DFT results

Crystal; Symmetry; Theory; Highest infrared-active longitudinal optical mode frequency [cm⁻¹]
CoSO₄; Pnma; r²SCAN+U and HSE06; 1246
Cs₂SiP₂; Ibam; r²SCAN and r²SCAN+rVV10; 482
CuNi(CN)₄; Cmcm; r²SCAN+rVV10 and HSE06; 2264
Janus SnSeS; P3m1; r²SCAN and r²SCAN+rVV10; 329
Sr₂ZnSnS₅; Cmc2₁; r²SCAN; 356
Ba₂FeNbO₆; Fm3̄m; r²SCAN+U and HSE06; 692
Mg₂C; Fm3̄m; r²SCAN; 580
BaCuSeF; P4/nmm; r²SCAN; 355
La2Hf2O5S2; I4/mmm; r²SCAN; 962
YPSe₃S; P1̄; r²SCAN and r²SCAN+rVV10; 596
alpha-BaCaAlF₇; -; r²SCAN; 688
SrSeO₃; P2₁/c; r²SCAN; 857
In₃AsP₂; Cc; r²SCAN and r²SCAN+rVV10; 340
monoclinic Gd₂SiO₅; -; GGA-PBEsol; 1025
Gd₂ReO₅; P4/n; r²SCAN and HSE06; 777
K₂Cu₃(SeO₃)₄; P1̄; r²SCAN and HSE06; 886
Sr3GdRhO6; R-3c; r²SCAN and HSE06; 595
La2Mo2O7; Pnnm; r²SCAN+U and HSE06; 801
wolframite-type MgWO4; P2/c; r²SCAN; 924
La₁₁Y₅O₂₄; C2; r²SCAN; 560
Sr₃Gd₄O₉; R3; r²SCAN and HSE06; 640
MnV4Se8; F-43m; r²SCAN and HSE06; 320
Cu₆SnWS₈; F4̄3m; r²SCAN; 429
La₂Al₂GeS₈; Cmc2₁; r²SCAN; 502
TaTeO₅; P1; r²SCAN; 948
Mg2MnO2(BO3); Pbam; r²SCAN+U and HSE06; 1371
Na₂Zn(SO₄)₂·4H₂O; P2₁/c; r²SCAN; 3540
ZnGaAlTe4; I-4; r²SCAN and r²SCAN+rVV10; 334
CsCuUSe3; Cmcm; r²SCAN+rVV10 and HSE06; 228
Mg2VN3; Cmc21; r²SCAN; 928
CsLiSO4; P21/c; r²SCAN; 1216
half-Heusler ZrIrAs; F-43m; r²SCAN; 238